DFT results

formula & symmetry & method & electronic DOS in a window of about ±0.2 eV centered on the Fermi energy [states/eV per atom] \\
\hline
ZrMo3CN3 & P3m1, no. 156 & OFR2 & 0.382 \\